## La2SnS5 (Pbam, #55), sulfur interstitial, growth conditions most conducive to defect formation
r²SCAN with HSE06 band edges results
remark: further charges may be stable
energy of formation for net charge 0 with the electron chemical potential at the VBM: 2.07 eV

## Tm3B5O12 (Pmna, #53), thulium interstitial, growth conditions most conducive to defect formation
r²SCAN with HSE06 band edges results
energy of formation for net charge +3 with the electron chemical potential at the VBM: -5.96 eV
energy of formation for net charge +1 with the electron chemical potential at the VBM: 4.35 eV
energy of formation for net charge 0 with the electron chemical potential at the VBM: 10.21 eV
energy of formation for net charge -1 with the electron chemical potential at the VBM: 16.70 eV
energy of formation for net charge -2 with the electron chemical potential at the VBM: 23.91 eV

## Li5TlO4 (P42/nmc), interstitial O, in the growth that favours it most
r²SCAN with HSE06 band edges results
energy of formation for net charge +1 with the electron chemical potential at the VBM: 0.89 eV
energy of formation for net charge 0 with the electron chemical potential at the VBM: 2.11 eV
energy of formation for net charge -1 with the electron chemical potential at the VBM: 4.72 eV
energy of formation for net charge -2 with the electron chemical potential at the VBM: 7.63 eV

## bismuth sesquioxide (P21/c, #14), bismuth interstitial, growth conditions most conducive to defect formation
r²SCAN with HSE06 band edges results
remark: further charges may be stable
energy of formation for net charge +5 with the electron chemical potential at the VBM: -3.50 eV
energy of formation for net charge +4 with the electron chemical potential at the VBM: -2.22 eV
energy of formation for net charge +3 with the electron chemical potential at the VBM: -2.41 eV

## barium zinc oxide (P3121, #152), hydrogen interstitial, growth conditions most conducive to defect formation
r²SCAN with HSE06 band edges results
energy of formation for net charge +1 with the electron chemical potential at the VBM: -1.25 eV
energy of formation for net charge -1 with the electron chemical potential at the VBM: 4.26 eV

## BaPdS2 (Cmcm, #63), yttrium on the barium site, growth conditions most conducive to defect formation
r²SCAN+rVV10 with HSE06 band edges results
remark: further charges may be stable
energy of formation for net charge +1 with the electron chemical potential at the VBM: 0.31 eV

## B-ditantalum pentoxide (C2/c, #15), zirconium on the tantalum site, growth conditions most conducive to defect formation
r²SCAN with HSE06 band edges results
energy of formation for net charge +1 with the electron chemical potential at the VBM: 1.34 eV
energy of formation for net charge 0 with the electron chemical potential at the VBM: 2.13 eV
energy of formation for net charge -1 with the electron chemical potential at the VBM: 2.96 eV

## Cu2HgSiS4 (Pmn21), La on Hg's site, in the growth that favours it most
r²SCAN with HSE06 band edges results
remark: further charges may be stable
energy of formation for net charge +1 with the electron chemical potential at the VBM: 0.63 eV
energy of formation for net charge -1 with the electron chemical potential at the VBM: 3.67 eV

## zinc-blende aluminium antimonide, tin on the antimony site, growth conditions most conducive to defect formation
r²SCAN+rVV10 with HSE06 band edges results
remark: further charges may be stable
energy of formation for net charge +1 with the electron chemical potential at the VBM: 1.18 eV
energy of formation for net charge 0 with the electron chemical potential at the VBM: 1.03 eV
energy of formation for net charge -1 with the electron chemical potential at the VBM: 1.32 eV

## hexagonal perovskite Ba5Ta4O15, carbon on the oxygen site, 3e position (0.5, 0, 0), grown under conditions most conducive to this defect
r²SCAN with HSE06 band edges results
remark: further charges may be stable
energy of formation for net charge 0 with the electron chemical potential at the VBM: 3.93 eV
energy of formation for net charge -1 with the electron chemical potential at the VBM: 6.54 eV

## Cu6NbVTe8 (P-42m, #111), copper-site vacancy, Wyckoff position 2f (0.5, 0, 0.5), growth conditions most favorable for the defect
r²SCAN+rVV10 with HSE06 band edges results
energy of formation for net charge 0 with the electron chemical potential at the VBM: 1.09 eV
energy of formation for net charge -1 with the electron chemical potential at the VBM: 1.16 eV

## Cd4Se3S (Pmn21), F on S's site, in the growth that favours it most
r²SCAN+rVV10 with HSE06 band edges results
remark: further charges may be stable
energy of formation for net charge +1 with the electron chemical potential at the VBM: -0.32 eV
energy of formation for net charge -1 with the electron chemical potential at the VBM: 3.01 eV

## SrMg2N2 (P-3m1, #164), magnesium interstitial, growth conditions most conducive to defect formation
r²SCAN with HSE06 band edges results
remark: further charges may be stable
energy of formation for net charge +2 with the electron chemical potential at the VBM: -0.76 eV
energy of formation for net charge +1 with the electron chemical potential at the VBM: 2.10 eV
energy of formation for net charge 0 with the electron chemical potential at the VBM: 5.00 eV

## Al17O21N3 (P1, #1), nitrogen-on-oxygen antisite defect, under growth conditions most conducive to the defect, on the 1a site at (0.15, 0.9, 0.17)
r²SCAN with HSE06 band edges results
remark: further charges may be stable
energy of formation for net charge -1 with the electron chemical potential at the VBM: 3.62 eV

## Ga4Sb3As (P-43m, #215), antimony interstitial, growth conditions most conducive to defect formation
r²SCAN+rVV10 with HSE06 band edges results
remark: further charges may be stable
energy of formation for net charge +3 with the electron chemical potential at the VBM: 3.06 eV

## strontium titanium trioxide (R-3c, #167), nitrogen on the oxygen site, growth conditions most conducive to defect formation
r²SCAN with HSE06 band edges results
remark: further charges may be stable; By its imaginary polar vibration the perfect crystal would distort at 0 K, and these numbers are for the undistorted form
energy of formation for net charge +3 with the electron chemical potential at the VBM: -2.02 eV
energy of formation for net charge +2 with the electron chemical potential at the VBM: -0.89 eV
energy of formation for net charge +1 with the electron chemical potential at the VBM: 0.84 eV
energy of formation for net charge 0 with the electron chemical potential at the VBM: 2.15 eV
energy of formation for net charge -1 with the electron chemical potential at the VBM: 3.56 eV